DFT results

r2SCAN gives Ga_Si at the CoSi2(110)/Si(110) interface (at a coverage of 1.59 × 10¹⁴ atoms cm⁻²) (remark: the contact is strongly strained; the reference site may not be converged; an idealized interface; this method failed its lab check) a segregation energy (from the interior of Si) of -0.68 eV, a segregation energy (from the interior of CoSi2) of -0.61 eV and a partition energy (inside CoSi2 less inside Si) of -0.07 eV.
r2SCAN gives CuMg2O3 (space group C2/m, No. 12) an elastic constant (C44) of 107 GPa, an elastic constant (C55) of 84.8 GPa, an elastic constant (C66) of 137 GPa, an elastic constant (C15) of -38.3 GPa, an elastic constant (C25) of -11.5 GPa and an elastic constant (C35) of -52.9 GPa.
r2SCAN+rVV10 gives AlO5W (space group P-421m, No. 113) a density of 6.16 g/cm³, an energy above competing phases of 49 meV/atom and a cohesive energy of 6.26 eV/atom.
r2SCAN+rVV10 gives hexagonal WN (0001) deposited on trigonal Tm2O2S (0001) a shortest distance across of 2.05 Å and an interface dipole of 2.14 eV.
r2SCAN predicts that BaFHSe (space group Amm2, No. 38) has an energy above hull of 28 meV/atom, a cohesive energy of 4.11 eV/atom and a density of 4.57 g/cm³.
DD-RSH-CAM predicts that an interstitial H atom in O4Se3Sr4 (space group Pm, No. 6) has a transition level above valence band (+1/-1) of 3.06 eV and a transition level below conduction band (+1/-1) of 1.13 eV.
r2SCAN gives As2O13Pb8 (space group C2/m, No. 12) a distance to the next valence band of 0.01 eV.
r2SCAN predicts that švenekite (As2CaH4O8) has an energy above hull of 23 meV/atom, a cohesive energy of 4.22 eV/atom and a density of 3.28 g/cm³.
LAK predicts that Ca4Co (space group Pm-3m) has a volume of 35.1 Å³/atom.
r2SCAN predicts that Sc4Sn3 (space group I-43d) has a shear modulus of 42.7 GPa, a Young's modulus of 107 GPa, a Poisson ratio of 0.26, a density of 5.32 g/cm³, a hydrostatic bulk modulus of 74.0 GPa and a universal anisotropy index of 0.24.
r2SCAN gives AlAs2Sc6Se3 (space group C2/m, No. 12) a reflectance (450 nm) of 31 %, a reflectance (550 nm) of 35 %, a reflectance (633 nm) of 40 % and a reflectance (650 nm) of 40 %.
r2SCAN+rVV10 gives BiLa4S2Te (space group Imma, No. 74) a states at Fermi level with spin-orbit coupling of 0.51 per eV per atom.
r2SCAN and r2SCAN+rVV10 gives FRhS (space group P3m1, No. 156) a static dielectric constant of 13.3.
r2SCANh gives SeTe2 (space group P2/c, No. 13) a volume of 36.5 Å³/atom.
DD-RSH-CAM gives a vacant F site in FLuO3Se (space group P21/m, No. 11) (remark: further charges may be stable) a transition level above valence band (+1/0) of 5.39 eV, a transition level below conduction band (+1/0) of 2.10 eV and a transition level above valence band (0/-1) of 6.96 eV.
r2SCAN predicts that K2Mo3Te4 (space group Pm-3m, No. 221) has a volume of 32.2 Å³/atom.